Computed values

At the r2SCAN meta-GGA level, Pt2AuZn4 [Cmmm, orthorhombic] shows a reflectivity for light of wavelength 450 nm of 50 %, a reflectivity for light of wavelength 550 nm of 61 %, a reflectivity for light of wavelength 633 nm of 63 % and a reflectivity for light of wavelength 650 nm of 63 %. At the r2SCAN meta-GGA level, Cr5MnIr6 [Immm, orthorhombic] shows a mean Bader basin volume V_Bader of Cr of 9.5 Å^3, a mean Bader basin volume V_Bader of Mn of 9.8 Å^3 and a mean Bader basin volume V_Bader of Ir of 17.7 Å^3. According to r2SCAN meta-GGA, Hf4NbIn3 [P4/mmm, tetragonal] has a reflectivity for light of wavelength 450 nm of 52 %, a reflectivity for light of wavelength 550 nm of 53 %, a reflectivity for light of wavelength 633 nm of 56 % and a reflectivity for light of wavelength 650 nm of 57 %. According to r2SCAN meta-GGA, Pt6AgZn [P4/mmm, tetragonal] has a bare intraband plasma frequency ħω_p of 6.04 eV, a minimum unscreened plasma energy over polarizations of 5.99 eV, a −ε_1/ε_2 at 633 nm of 0.77, an absorptance averaged over the solar spectrum in the opaque limit of 26 %, a daylight transmittance of a 10 nm film of 21 % and a spectral width of the hyperbolic regime of 0.00 eV. According to r2SCAN meta-GGA, Ba2AlRuO6 [Fm-3m, cubic] has a second-order elastic constant C11 of 269 GPa, a second-order elastic constant C12 of 127 GPa and a second-order elastic constant C44 of 134 GPa. According to r2SCAN meta-GGA, langasite-type lanthanum gallogermanate has an absolute value of eQV_zz/h at the germanium nucleus of 11.1 MHz and a highest NQR transition frequency for Ge of 1.84 MHz. At the r2SCAN meta-GGA level, NbPt3 [Pm-3m, cubic] (+0.5% biaxial strain parallel to (001)) shows a computed band-gap energy of 0.00 eV. At the HSE06 hybrid DFT level, substitutional oxygen on the nitrogen site (O_N) in YSi3N5 [P2_12_12_1, orthorhombic] (4a position with (x, y, z) = (0.18, 0.7, 0.7)) shows a transition level (+1/-1) above E_v of 4.02 eV and a transition level (+1/-1) below E_c of 1.13 eV. According to DFT-LDA, Hf2TaSe4Te2 [P3m1, trigonal] has a DOS within ~0.2 eV of E_F of 0.396 states/eV per atom. At the r2SCAN meta-GGA level, YCu9Ag2 [R-3m, rhombohedral] shows an Y 4d electron count per atom (filled states) of 2.3, a centre of gravity of the occupied Y 4d states with respect to the Fermi energy of -2.96 eV, a Cu 3d electron count per atom (filled states) of 9.8, a centre of gravity of the occupied Cu 3d states with respect to the Fermi energy of -3.06 eV, an Ag 4d electron count per atom (filled states) of 9.9 and a centre of gravity of the occupied Ag 4d states with respect to the Fermi energy of -4.85 eV. At the r2SCAN meta-GGA level, Ti4ZrN4 [I4/m, tetragonal] ((001) biaxial strain, ε_∥ = -4.5%, ε_⊥ = 0) shows a lowest zone-center optical phonon frequency (negative if imaginary) of 207.9 1/cm. According to r2SCAN meta-GGA, a (40-1) slab of Th3Pd2Ge4 [C2/m, monoclinic] has a surface energy of 1.20 J/m2. According to r2SCAN meta-GGA, BaCaGeO4 [P2_1/m, monoclinic] has a mean Bader basin volume V_Bader of Ba of 25.1 Å^3, a mean Bader basin volume V_Bader of Ca of 12.2 Å^3, a mean Bader basin volume V_Bader of Ge of 7.8 Å^3 and a mean Bader basin volume V_Bader of O of 16.9 Å^3. At the r2SCAN with HSE06's shift level, SiCaBON glass (26.5 at.% Si, 10.8 at.% Ca, 4.1 at.% B, 35.7 at.% O and 22.8 at.% N) (remark: a learned potential made the glass) shows a computed Tauc-plot optical bandgap of 5.192 eV and an index of refraction (n) for 633 nm light of 1.764. At the r2SCAN meta-GGA level, TiMnRuSb [F-43m, cubic] shows a computed minimum vertical band gap in the presence of SOC of 0.83 eV. According to r2SCAN meta-GGA, CaZnSbF [P4/nmm] (at 300 K) has a κ_L,a of 2.3 W m-1 K-1, a κ_L along b of 2.3 W m-1 K-1 and a c-axis phonon thermal conductivity k_ph of 1.3 W m-1 K-1. At the r2SCAN+rVV10 level, C10H12Br2CuN4O2 [P-1, triclinic] shows an average Bader charge of Cu of 0.96 e, an average Bader charge of C of 0.66 e, an average Bader charge of O of -1.15 e, an average Bader charge of N of -1.30 e, an average Bader charge of H of 0.09 e and an average Bader charge of Br of -0.57 e. According to r2SCAN+U+rVV10, InTiVI6 [C2, monoclinic] has a 300 K effective density of valence-band states N_V of 7.4e+18 cm^-3, a spacing between the uppermost valence band and the next one of like spin of 0.30 eV and a depth of the opposite-spin valence-band top below the VBM of 0.01 eV. According to r2SCAN meta-GGA, Ni5Cu2Al [I4/mmm] has a ρλ product along the least favorable axis of 12.3 ×10⁻¹⁶ Ω m² and a spin polarization of the current of 53 %. According to r2SCAN+rVV10, C3H11ClNOP [P-1] has a P-site V_zz of 1.64 ×10²¹ V/m², a P-site field-gradient asymmetry parameter of 0.65, an O-site V_zz of 8.87 ×10²¹ V/m², an O-site field-gradient asymmetry parameter of 0.07, an absolute value of eQV_zz/h at the oxygen nucleus of 5.49 MHz and a highest NQR transition frequency for O of 1.65 MHz. According to r2SCAN+U, Cu3Al2W2O12 [Pn-3, cubic] has a bulk modulus B_0 of 230 GPa. At the a dielectric-dependent hybrid with spin–orbit coupling level, Ba0.5Pb0.5ZrO3/LaAl0.25Sc0.75O3 (substrate: Ba0.5Pb0.5Hf0.5Ti0.5O3(001)) (remark: this method failed a lab check: barrier for electrons) shows a conduction band offset E_c(second layer) − E_c(first layer) of 1.64 eV. At the GFN1-xTB (tight binding) level, ordered Al0.75In0.25P [Cm, monoclinic] shows a mean atomic volume of 22.7 A^3/atom. At the r2SCAN+U level, manganese antimonate [P321, trigonal] shows a second-order elastic constant C11 of 288 GPa, a second-order elastic constant C12 of 122 GPa, a second-order elastic constant C13 of 111 GPa, a second-order elastic constant C33 of 197 GPa, a second-order elastic constant C44 of 67.3 GPa and a second-order elastic constant C14 of 1.4 GPa. At the r2SCAN+rVV10 level, SiAlON glass (31.7 at.% Si, 4.7 at.% Al, 49.6 at.% O and 14 at.% N) (remark: a learned potential made the glass) shows a mean Z*_Al of 2.64 e, a mean Z*_N of -2.05 e, a mean Z*_O of -1.72 e and a mean Z*_Si of 3.18 e. According to r2SCAN+rVV10, SrHfO3(001) (orthorhombic perovskite type) with a Pd(111) overlayer (remark: this method failed a lab check: a work of adhesion's change between two substrates) has an interfacial cleavage energy of 1.41 J/m2, a work of adhesion (capped at twice the metal surface energy) of 1.41 J/m2 and a wetting angle of 105 °. At the r2SCAN meta-GGA level, Ca2Ni5Ga4 [Fmmm] shows a Ni 3d electron count per atom (filled states) of 8.9, a centre of gravity of the occupied Ni 3d states with respect to the Fermi energy of -1.90 eV, a Ga 4s electron count per atom (filled states) of 1.3, a centre of gravity of the occupied Ga 4s states with respect to the Fermi energy of -6.82 eV, a Ga 4p electron count per atom (filled states) of 2.6 and a centre of gravity of the occupied Ga 4p states with respect to the Fermi energy of -3.14 eV. According to HISS, Ca2Os2Ge2C [C2/m, monoclinic] (+3.6% shear, axes [010] and [001]) has a computed band-gap energy of 0.00 eV. According to GGA-PBEsol, LiNbIrIn [F-43m, cubic] has a mean atomic volume of 15.6 A^3/atom. At the r2SCAN+rVV10 level, C19Cr2Fe3O19Sb2 [P-1] (-3% uniaxial strain along [010]) shows a computed direct gap E_g,dir of 1.881 eV. According to r2SCAN meta-GGA, Y2RuAg [Fm-3m, cubic] has a shear modulus of 34.9 GPa, a Young's modulus of 93.4 GPa, a Poisson's ratio of 0.34, a calculated density of 7.51 g/cm³, a bulk modulus (K) of 96.3 GPa and a universal anisotropy index (5G_V/G_R + K_V/K_R − 6) of 0.01. According to r2SCAN+rVV10, Tl2B2Se7 [C2/c, monoclinic] has a m*_h (3° off [10−1]) of 0.60 m₀, a hole effective mass along [010] of 1.0 m₀ and a m*_h (19° off [101]) of 2.6 m₀.